First-principles data

tetragonal AuHf2In (P4/mmm, No. 123) by r2SCAN meta-GGA => quadrupole coupling size (In) 259 MHz, highest NQR line (In) 43.2 MHz
BaMgCr2O8 (P-3m1) by r2SCAN meta-GGA => quadrupole coupling size (Mg) 2.66 MHz, highest NQR line (Mg) 0.798 MHz, field gradient Vzz (Cr) 1.65 ×10²¹ V/m², field gradient's asymmetry (Cr) 0.00, quadrupole coupling size (Cr) 5.97 MHz, highest NQR line (Cr) 2.99 MHz
monoclinic In2K2O5Rb4 (C2/m, No. 12) by r2SCAN meta-GGA => quadrupole coupling size (In) 202 MHz, highest NQR line (In) 33.2 MHz
tetragonal LaPd2Zn9 (I4_1/amd, No. 141) by r2SCAN meta-GGA => quadrupole coupling size (Pd) 57.4 MHz, highest NQR line (Pd) 15.9 MHz
tetragonal LaLi6Pd2 (P4/mmm, No. 123) by r2SCAN meta-GGA => quadrupole coupling size (Pd) 161 MHz, highest NQR line (Pd) 48.3 MHz
tetragonal IrMgO6Ta (P4_2nm, No. 102) by r2SCAN meta-GGA => quadrupole coupling size (Ta) 1154 MHz, highest NQR line (Ta) 242 MHz
rhombohedral Al6Ga12Zn (R-3, No. 148) by r2SCAN meta-GGA => quadrupole coupling size (Al) 3.26 MHz, highest NQR line (Al) 0.882 MHz
LaYCu2Ge2 (P-3m1) by r2SCAN meta-GGA => quadrupole coupling size (Ge) 2.57 MHz, highest NQR line (Ge) 0.428 MHz